At the DFT (r2SCAN) level, Pt5SiSb (P4/mmm) shows a cell volume V (Z = 1) of 112.9 Å³.
According to Tersoff (force field), disilicon carbide (Si2C) (Imm2) has a volume of the conventional unit cell (Z = 4) of 151.2 Å³ and a volume per atom of 12.60 Å³.
At the hybrid DFT (HSE06) level, MgCdZn2Se4 (I-4) shows a unit-cell volume of 405.1 Å³, a number of formula units Z of 2 and a volume per atom of 25.32 Å³.
At the DFT (r2SCAN) level, InGaAl2N4 (Cm) shows a unit cell volume of 190.4 Å³ and a number of formula units Z of 2.
According to PET-OMat-S (machine-learned potential), GaAlSe3 (Cc) has a unit cell volume of 524.4 Å³ and a number of formula units Z of 4.
According to MACE-MPA-0 (machine-learned potential), TiRhNiAl (P4mm) has a volume of the conventional unit cell of 54.07 Å³, a number of formula units Z of 1 and a volume per atom of 13.52 Å³.
According to r²SCAN+rVV10, magnesium tetrafluoroborate (Mg(BF4)2) (C2/m) has a cell volume (22 atoms) of 242.2 Å³.
According to r²SCAN+U, strontium manganite (SrMnO3) (P6_3mc) has a volume of the conventional unit cell (10 atoms) of 126.0 Å³.